compound	space group	case	functional	conduction-band effective mass [m₀]
Ge2Ga2O5	P-3m1	external pressure of 1 GPa	DFT-LDA	0.96